DFT results

CaSn3 on ZnO(0001) by r2SCAN => interface energy -1.68 J m⁻²
Mg2YAg [F-43m] by PET-OMAD-S (machine-learned potential) => formation energy -0.20 eV per atom
non-crystalline Si₂N₂O, Co on the Si site by HSE06 (remark: this method missed its lab check in oxides; a learned potential made the glass; only 3 of 6 sites gave a value) => σ of the vertical level E − EV over sites, q = -1 → 0 0.37 eV
cubic scandium magnesium carbide (Sc₆Mg₂C) [Fm3̄m, cubic] by r2SCAN => magnetic moment on the scandium atom 0.04 μB
orthorhombic potassium cyanide (KCN) [Pmmn, orthorhombic] by r2SCAN+rVV10 => shear modulus of a randomly oriented polycrystal 6.12 GPa, isotropic Young's modulus 16.6 GPa, effective isotropic Poisson ratio 0.356
monoclinic BiSb₃O₉ [P2₁/m, monoclinic], Si on the Sb site, site 4f at 0.47 0.01 0.7 by r2SCAN with HSE06 band edges => ZPL of the conduction-band-to-defect transition (initial charge state 0) 2.52 eV, relaxation energy E_rel (electron capture, initial charge 0) 1.11 eV, mean phonon energy ħω for electron capture at q = 0 59 meV, lower limit of the Huang-Rhys parameter for electron capture at q = 0 18.8, classical barrier for nonradiative electron capture in the 0 charge state 0.45 eV, photoluminescence peak energy for radiative recombination of a conduction-band electron with the defect in charge state 0 1.41 eV
Ti2CuH2 [I4/mmm] by r2SCAN => orbital-resolved DOS at EF for Ti 3d (eV⁻¹ per Ti atom) 1.05, orbital-resolved DOS at EF for Cu 3d (eV⁻¹ per Cu atom) 0.11, orbital-resolved DOS at EF for H 1s (eV⁻¹ per H atom) 0.008
PtRhF6 [P-1], at 300 K by r2SCAN => phonon frequency at which cumulative κ_lat reaches 50% of the total 66 cm⁻¹, phonon frequency at which cumulative κ_lat reaches 90% of the total 155 cm⁻¹
CoRuCuAl2 [P4mm], 1 + 1 superlattice by HSE06 (remark: doubtful: it includes the strain energy of another functional's geometry) => formation energy -0.29 eV per atom
monoclinic cesium rubidium gold oxide (Cs₄Rb₂AuO) [Cm, monoclinic] by r2SCAN => number of electrons per f.u. not assigned to any atom 0.11
monoclinic hafnium zirconium carbide (HfZr₅C₅) [C2/m, monoclinic] by r2SCAN => volume-normalized absorption cross section of a small nanosphere in water (400–700 nm) 17 μm²/μm³, volume-normalized absorption cross section of a small nanosphere in water (700–1350 nm) 5.5 μm²/μm³
trigonal cesium technetium fluoride (Cs₂TcF₆) [P3̄m1, trigonal] by r2SCAN => electron effective mass for density of states calculations 30 mₑ, effective conduction band density of states (300 K) 4.2e+21 cm^-3, splitting between the lowest CB and the next like-spin CB 0.00 eV, DOS effective mass m*_DOS (holes) 33 mₑ, Nv at room temperature 4.8e+21 cm^-3, splitting between the top valence band and the next same-spin band 0.00 eV
monoclinic Fe₃O₂(PO₄)₂ [P2₁/c, monoclinic] by r2SCAN+U => C46 2.9 GPa
Ni(N2H5)2(SO4)2 [P-1] by r2SCAN+U+rVV10 => bulk-to-shear modulus ratio 2.53, longitudinal sound velocity 5.60 km s⁻¹, transverse speed of sound 2.85 km s⁻¹, vm 3.19 km s⁻¹, θD 470 K, minimum lattice contribution to the thermal conductivity 1.5 W/m-K
V2WTa2 [R-3m], on the lattice of V2WMo2 by PBEsol => basal-plane resistivity due to electron-phonon scattering at room temperature 15.04 μΩ-cm, phonon-limited electrical resistivity ρc at room temperature 13.15 μΩ-cm, EPC constant λ 0.701, electron MFP at room temperature 4.058 nm
tetragonal barium hafnium molybdenum oxide (Ba₂HfMoO₆) [I4/mmm, tetragonal] by r2SCAN+U shifted to the HSE06 gap => theoretical excess of the optical onset over the energy gap 2.07 eV, optical absorption edge at 10 μm⁻¹ (direct transitions only) 3.45 eV, α at 589 nm (direct transitions only) 0.11 per μm, ideal solar cell efficiency for a 0.5 μm thick absorber with direct absorption only 2.0 %